## ordered Ba<sub>0.5</sub>Sr<sub>0.5</sub>La<sub>2</sub>BeO<sub>5</sub> (#4)
r2SCAN, quasi-harmonic to first order results
r2SCAN-calculated average linear thermal expansivity at room temperature: 11.7 ×10⁻⁶ K⁻¹
mean α<sub>L</sub> (r²SCAN, 300–1000 K): 13.0 ×10⁻⁶ K⁻¹
r2SCAN Grüneisen parameter γ at room temperature: 1.76
isochoric temperature derivative of pressure at room temperature from r2SCAN: 4.26 MPa/K

## Cu3Cd2Zn (P63/mmc)
r2SCAN, quasi-harmonic to first order results
r2SCAN-calculated average linear thermal expansivity at room temperature: 18.7 ×10⁻⁶ K⁻¹
r2SCAN Grüneisen parameter γ at room temperature: 2.21
isochoric temperature derivative of pressure at room temperature from r2SCAN: 6.07 MPa/K

## Os<sub>2</sub>ThP<sub>2</sub> (#62)
r2SCAN, quasi-harmonic to first order results
r2SCAN-calculated average linear thermal expansivity at room temperature: 6.7 ×10⁻⁶ K⁻¹
mean α<sub>L</sub> (r²SCAN, 300–1000 K): 7.2 ×10⁻⁶ K⁻¹
r2SCAN Grüneisen parameter γ at room temperature: 1.96
isochoric temperature derivative of pressure at room temperature from r2SCAN: 4.37 MPa/K

## AlScCO (#186)
r2SCAN, quasi-harmonic to first order results
r2SCAN-calculated average linear thermal expansivity at room temperature: 6.3 ×10⁻⁶ K⁻¹
mean α<sub>L</sub> (r²SCAN, 300–1000 K): 8.0 ×10⁻⁶ K⁻¹
r2SCAN Grüneisen parameter γ at room temperature: 1.36
isochoric temperature derivative of pressure at room temperature from r2SCAN: 3.43 MPa/K